We ran r²SCAN+rVV10 on monoclinic C3H5ClN2O (space group P21/c) and found that its elastic modulus c11 is 20.5 GPa, its elastic modulus c12 is 12.1 GPa, its elastic modulus c13 is 17.8 GPa, its elastic modulus c22 is 24.6 GPa, its elastic modulus c23 is 15.5 GPa and its elastic modulus c33 is 30.1 GPa. We ran DFT (r2SCAN) on CaScAu2Ga2 (space group P-3m1) and found that its elastic modulus c11 is 193 GPa, its elastic modulus c12 is 76.2 GPa, its elastic modulus c13 is 33.1 GPa, its elastic modulus c33 is 94.1 GPa, its elastic modulus c44 is 31.3 GPa and its elastic modulus c14 is 5.0 GPa. We ran DFT (r2SCAN) on hexagonal Y2TaIr3 (space group P63/mmc) and found that its elastic modulus c11 is 319 GPa, its elastic modulus c12 is 104 GPa, its elastic modulus c13 is 131 GPa, its elastic modulus c33 is 338 GPa and its elastic modulus c44 is 42.4 GPa. When C7H8Br2 (space group P-1) is calculated with r²SCAN+rVV10, the elastic modulus c45 is -2.2 GPa, the elastic modulus c46 is -1.6 GPa and the elastic modulus c56 is 1.2 GPa. We ran r²SCAN+rVV10 on Ba2CaGa2P4 (space group C2/m) and found that its elastic modulus c44 is 22.2 GPa, its elastic modulus c55 is 28.0 GPa, its elastic modulus c66 is 35.4 GPa, its elastic modulus c15 is 1.9 GPa, its elastic modulus c25 is -0.7 GPa and its elastic modulus c35 is 8.0 GPa. We ran r²SCAN+U on monoclinic Mn4OF8 (space group Cc) and found that its elastic modulus c11 is 64.8 GPa, its elastic modulus c12 is 31.8 GPa, its elastic modulus c13 is 27.0 GPa, its elastic modulus c22 is 45.6 GPa, its elastic modulus c23 is 7.6 GPa and its elastic modulus c33 is 74.6 GPa. We ran r²SCAN+U on triclinic Cu6CoF12 (space group P-1) and found that its elastic modulus c44 is 33.2 GPa, its elastic modulus c55 is 19.4 GPa, its elastic modulus c66 is 26.6 GPa, its elastic modulus c14 is 5.0 GPa, its elastic modulus c15 is 3.2 GPa and its elastic modulus c16 is 3.0 GPa. When Ni5ZnTe (space group P4/mmm) is calculated with DFT (r2SCAN), the elastic modulus c11 is 216 GPa, the elastic modulus c12 is 108 GPa, the elastic modulus c13 is 149 GPa, the elastic modulus c33 is 219 GPa, the elastic modulus c44 is 93.0 GPa and the elastic modulus c66 is 81.8 GPa. When orthorhombic YFeAl2 (space group Cmcm) is calculated with DFT (r2SCAN), the elastic modulus c11 is 148 GPa, the elastic modulus c12 is 52.5 GPa, the elastic modulus c13 is 89.1 GPa, the elastic modulus c22 is 139 GPa, the elastic modulus c23 is 35.6 GPa and the elastic modulus c33 is 142 GPa. When triclinic AuGaTe3 (space group P-1) is calculated with r²SCAN+rVV10, the elastic modulus c44 is 27.3 GPa, the elastic modulus c55 is 9.8 GPa, the elastic modulus c66 is 12.6 GPa, the elastic modulus c14 is 7.2 GPa, the elastic modulus c15 is 7.8 GPa and the elastic modulus c16 is 8.2 GPa. When Pt6Cu5As (space group Immm) is calculated with DFT (r2SCAN), the elastic modulus c44 is 71.8 GPa, the elastic modulus c55 is 93.5 GPa and the elastic modulus c66 is 76.2 GPa. When monoclinic LaTiSiO5 (space group C2/c) is calculated with r²SCAN+U, the elastic modulus c46 is 27.0 GPa.